r²SCAN run on ZnMnGa4S8 [P-4], at a temperature of 600 K finished: percentage ratio of third-order to harmonic forces under classical thermal sampling = 24, Γ_4ph as a percentage of Γ_total for heat-carrying phonons = 15, percent of lattice heat conduction due to interband phonon tunneling = 3
r²SCAN+rVV10 run on PdSnTe3 [P21/m] finished: enthalpy of formation = -0.25 eV per atom
r²SCAN run on La2Pt4AgGa3 [P-4m2] finished: Bader volume averaged over La sites = 20.9 Å³, Bader volume averaged over Pt sites = 23.5 Å³, Bader volume averaged over Ag sites = 18.6 Å³, Bader volume averaged over Ga sites = 14.4 Å³
r²SCAN+rVV10 run on RbKCdI4 [P2_1/m] finished: energy above the convex hull = 15 meV atom⁻¹, atomization energy per atom = 2.55 eV per atom, mass density = 4.08 g/cm^3, ΔH_f (incl. SOC) = -1.262 eV per atom